Compound  Space group  System  Functional  Remark  Result
CaZnAl3  I4mm  -  r2SCAN  -  average interband ε₂ between 800 and 2500 nm 25
Na4ScNp3S8  R-3m  -  r2SCAN  -  average Bader volume of Na 9.5 Å^3; average Bader volume of Sc 10.8 Å^3; average Bader volume of Np 20.7 Å^3; average Bader volume of S 32.3 Å^3
pyrochlore Cd2Ru2O7  -  -  r2SCAN  -  Cd-site Vzz -15.9 ×10²¹ V/m²; (Vxx − Vyy)/Vzz at the Cd site 0.05; Ru-site Vzz 1.49 ×10²¹ V/m²; (Vxx − Vyy)/Vzz at the Ru site 0.77; absolute value of eQV_zz/h at the ruthenium nucleus 16.6 MHz; highest Ru NQR frequency 4.56 MHz
HfTiNb2Se8  C2/m  -  r2SCAN+D3(BJ)  -  E_form -1.16 eV/atom
NiSnTeO6  P-31c  -  r2SCAN+U  -  magnitude of the Ni spin magnetic moment with spin-orbit coupling 1.69 μ_B
SrWON2  P1  C replacing O, 1a position, fractional coordinates 0.25, 0.75, 0.27, equilibrated with the crystal's decomposition phases  r2SCAN with HSE06 band edges  -  E_f(q = 0, EF = E_VBM) 4.20 eV; E_f(q = -1, EF = E_VBM) 5.05 eV; E_f(q = -2, EF = E_VBM) 5.96 eV
AuInO2  R-3m  -  r2SCAN  -  average phonon frequency of the Au atoms 92 cm-1; average phonon frequency of the In atoms 172 cm-1; average phonon frequency of the O atoms 450 cm-1
monoclinic HfO2  P21/c  C on O's site next to C on O's site  HSE06  C_O–C_O(+6) may not be converged; a level of C_O–C_O may be missing  binding energy of the complex ((C_O–C_O)⁶⁺ formed from C_O³⁺ + C_O³⁺, energy released on pairing) 2.23 eV